hafnium niobium titanium oxide (HfNb₂TiO₈) (Pm, monoclinic) by SevenNet-0 (machine-learned potential) => cell volume V 144.6 Å³, number of atoms in the cell 12, volume per atom 12.05 Å³
palladium thallium arsenide (Pd₅TlAs) (P4/mmm, tetragonal) by r2SCAN meta-GGA => cell volume V (7 atoms) 115.6 Å³
SrBiFeTiO₆ (Pc, monoclinic) by r2SCAN meta-GGA => cell volume V (Z = 2) 246.4 Å³, volume per atom 12.32 Å³
ZrAgIn (Cmcm) by HISS => cell volume V (12 atoms) 245.6 Å³
calcium hexaboride (Pm3̄m, cubic) by GGA-PBE => cell volume V (7 atoms) 71.39 Å³
Ba₂PtIn intermetallic (Cm, monoclinic) by r2SCAN+rVV10 => cell volume V (Z = 2) 325.6 Å³, volume per atom 40.70 Å³
lithium zinc silicide (Li₂ZnSi) (F4̄3m, cubic) by LAK => cell volume V (16 atoms) 219.8 Å³
rubidium hexachlorostannate (P3̄m1, trigonal) by r2SCAN meta-GGA => cell volume V (Z = 1) 263.3 Å³, volume per atom 29.26 Å³
LuCoB2 (Pnma) by r2SCAN meta-GGA => cell volume V 172.2 Å³, number of formula units Z 4
Li₃Al₂ intermetallic (R3̄m, rhombohedral) by GGA-PBEsol => cell volume V (hexagonal axes) 238.0 Å³, number of formula units Z 3
W₂FeSn intermetallic (P2/m, monoclinic) by r2SCAN meta-GGA => cell volume V (76 atoms) 1302 Å³
Cr₅Al intermetallic (C2/m, monoclinic) by BEEF-vdW => cell volume V 144.1 Å³, number of formula units Z 2, volume per atom 12.01 Å³
Ga₂PAs (Pmn2₁, orthorhombic) by PET-OMat-S (machine-learned potential) => cell volume V 178.2 Å³, number of formula units Z 2
strontium europium protactinium oxide (Sr₂EuPaO₆) (C2/m, monoclinic) by r2SCAN meta-GGA => cell volume V 321.8 Å³, number of formula units Z 2
MgCu₃S₂Se₂ (P3m1, trigonal) by DFT-LDA => cell volume V (8 atoms) 154.3 Å³
Zn₂CdBeS₂Te₂ (Pm, monoclinic) by r2SCAN meta-GGA => cell volume V 191.5 Å³, number of formula units Z 1
lithium gold oxide (Li₅AuO₄) (C2/m, monoclinic) by r2SCAN meta-GGA => cell volume V 202.6 Å³, number of formula units Z 2
PdCu₄Ni₂ intermetallic (P1̄, triclinic) by r2SCAN meta-GGA => cell volume V (Z = 1) 81.62 Å³, volume per atom 11.66 Å³
CuGe₃Te₄ (Cmmm, orthorhombic) by GGA-PBE => cell volume V 402.4 Å³, number of atoms in the cell 16
hydrophilite (calcium chloride) by vdW-DF2 => cell volume V 174.1 Å³, number of formula units Z 2
Ta₅W intermetallic (P3̄m1, trigonal) by HSE06 hybrid DFT => cell volume V 105.9 Å³, number of atoms in the cell 6
potassium iron fluoride (K₂FeF₅) (C2/m, monoclinic) by PBE+U => cell volume V (Z = 4) 508.5 Å³, volume per atom 15.89 Å³
Sr₄PdCuZn₂ intermetallic (P6̄m2, hexagonal) by r2SCAN meta-GGA => cell volume V 266.2 Å³, number of atoms in the cell 8
Th₂Zn intermetallic (I4/mcm, tetragonal) by r2SCAN meta-GGA => cell volume V (Z = 4) 322.7 Å³
triclinic copper(II) tungstate (P1̄, triclinic) by r2SCAN meta-GGA => cell volume V (12 atoms) 133.6 Å³
TiO (P-62m) by GGA-PBEsol => cell volume V 60.38 Å³, number of atoms in the cell 6
TiTaCSi (R3m, rhombohedral) by GGA-PBE => cell volume V (hexagonal axes, 12 atoms) 163.8 Å³
barium lutetium oxide (Ba₂Lu₂O₅) (Pbam, orthorhombic) by r2SCAN meta-GGA => cell volume V (18 atoms) 308.2 Å³
Ce2PO2 (P-3m1) by r2SCAN meta-GGA => cell volume V 91.60 Å³, number of formula units Z 1
Zn₆SeTe₅ (R3, rhombohedral) by vdW-DF3-opt2 => cell volume V (hexagonal axes, Z = 3) 982.8 Å³
SrMgIrO6 (P312) by r2SCAN meta-GGA => cell volume V (Z = 1) 124.3 Å³
hafnium titanium nitride (HfTi₃N₂) (Amm2, orthorhombic) by PET-OMat-S (machine-learned potential) => cell volume V 158.9 Å³, number of formula units Z 2, volume per atom 13.24 Å³